Au1 Nb1 O6 Sr2 in P2₁/c, #14 by r²SCAN => volume of the conventional unit cell (20 atoms) 271.6 Å³, volume per atom 13.58 Å³
Cu1 Pd4 in I4/mmm, #139 by BEEF-vdW => volume of the conventional unit cell 151.1 Å³, number of atoms in the cell 10
Al1 H4 Na1 in I4₁/a, #88 by PBE+D3(BJ) => volume of the conventional unit cell (24 atoms) 259.5 Å³
Cs2 H5 In1 in P4/mmm, #123 by DFT-LDA => volume of the conventional unit cell 158.8 Å³, number of atoms in the cell 8
C2 Pt1 Rb2 in P-3m1, #164 by GGA-PBE => volume of the conventional unit cell (5 atoms) 135.9 Å³
Ni1 O4 Pt1 Tl1 in Imma, #74 by r²SCAN+U => volume of the conventional unit cell (28 atoms) 362.3 Å³
Bi1 Na1 Sr1 in P-62m, #189 by r²SCAN => volume of the conventional unit cell 302.0 Å³, number of formula units Z 3, volume per atom 33.55 Å³
Bi4 Na3 O1 Se7 Sr1 in P1, #1 by r²SCAN+rVV10 => volume of the conventional unit cell (16 atoms) 423.5 Å³
Al1 Ba1 Si1 in P6₃/mmc, #194 by GGA-PBE => volume of the conventional unit cell 166.5 Å³, number of formula units Z 2
Ag1 Au1 Cu1 Te4 V1 in P222, #16 by HISS => volume of the conventional unit cell (8 atoms) 244.5 Å³, volume per atom 30.56 Å³
Au1 In1 Nb9 in I4mm, #107 by r²SCAN => volume of the conventional unit cell 402.8 Å³, number of formula units Z 2
Al2 F10 Nb1 Ta1 in C2/m, #12 by GGA-PBEsol (remark: doubtful: it relaxed to a cell whose proportions differ from the given one's by over 8%) => volume of the conventional unit cell 341.5 Å³, number of formula units Z 2, volume per atom 12.19 Å³